Within r2SCAN meta-GGA, YPd₂Si₂ (No. 139) is found to have an rms Fermi velocity √⟨v_F²⟩ of 0.70 ×10⁶ m/s, an Allen–Dynes logarithmically averaged phonon energy of 17 meV, an Allen–Dynes root-mean-square phonon frequency ω_2 of 23 meV, a product λ⟨ω²⟩ of electron-phonon coupling strength and mean-square phonon energy of 200 meV², a λ-weighted median phonon energy of 15 meV and a phonon cutoff energy of 56 meV.
Within PBEsol + spin-orbit coupling, LaPtGe₂ (No. 63) is found to have an rms Fermi velocity √⟨v_F²⟩ of 0.59 ×10⁶ m/s, an Allen–Dynes logarithmically averaged phonon energy of 10 meV, an Allen–Dynes root-mean-square phonon frequency ω_2 of 13 meV, a product λ⟨ω²⟩ of electron-phonon coupling strength and mean-square phonon energy of 87 meV², a λ-weighted median phonon energy of 9.4 meV and a phonon cutoff energy of 30 meV.